Al3AgY3Ge2 in P-62m / r²SCAN / E_above_hull: 0.0 meV atom⁻¹ / E_coh: 4.43 eV/atom / D(E_F): 0.39 per eV per atom / γ_band: 8.28 mJ/(mol K²) / density: 5.44 g/cm^3